First-principles data

Rb2PbGeBr6 in Pc was studied in DFT (PBE), where its magnetic moment equals 0.00 μB per formula unit.
Within DFT (r2SCAN), CeMgPdGe2 in I-4m2 is found to have a net moment of 0.00 μB per formula unit.
VFe2Co in F-43m was studied in DFT (r2SCAN), where its magnetic moment equals 5.75 μB per formula unit.
Within r2SCAN+SOC, MgCe2Cu2 in P4/mbm (remark: other calculations of this phase find no net moment) is found to have a magnetic moment per formula unit of 1.98 μB.